{"compound": "SrO(001)–Cu(111) interface", "method": "r2SCAN+rVV10", "spacing [Å]": 2.59}
{"compound": "baddeleyite-type ZrO2(−111)–Co(0001) interface", "method": "r2SCAN+rVV10", "spacing [Å]": 1.45}
{"compound": "CuZn(110) on Zr-ended CaZrO3(010) (orthorhombic perovskite structure)", "method": "r2SCAN+rVV10", "spacing [Å]": 2.42}
{"compound": "Ti(0001) on PbF2(110) (fluorite structure)", "method": "r2SCAN+rVV10", "remark": "the interface didn't stay intact", "spacing [Å]": 1.13}
{"compound": "baddeleyite-type ZrO2(111)–V(110) interface", "method": "r2SCAN+rVV10", "spacing [Å]": 1.33}
{"compound": "LaScO3(100)–NiAl(110) interface", "method": "r2SCAN+rVV10", "spacing [Å]": 2.10}
{"compound": "PbO(001)–Ni(111) interface", "method": "r2SCAN+rVV10", "spacing [Å]": 2.41}
{"compound": "quartz-type SiO2(0001)–Pd(001) interface", "method": "r2SCAN+rVV10", "spacing [Å]": 2.88}
{"compound": "SrO(001)–W(110) interface", "method": "r2SCAN+rVV10", "spacing [Å]": 2.38}
{"compound": "Pb(001) on YF3(111) (β-YF3 structure)", "method": "r2SCAN+rVV10", "spacing [Å]": 2.36}
{"compound": "MoSi2(110)–Ni(111) interface", "method": "r2SCAN+rVV10", "spacing [Å]": 2.00}
{"compound": "ZrC(110)–Ru(0001) interface", "method": "r2SCAN+rVV10", "spacing [Å]": 1.57}